Computed values

Q: What does r²SCAN+rVV10 give for Ag3PTe4 [Pmn21]?
A: The energy above hull is 83 meV/atom, the cohesive energy is 2.85 eV/atom, the density is 6.05 g/cm³ and the formation energy with spin-orbit coupling is 0.039 eV/atom.